According to r2SCAN+U, monoclinic KCrV₂O₇ (P2/c) has an other spins edge below the valence band top of 1.10 eV and an other spins edge above the conduction band bottom of 0.03 eV.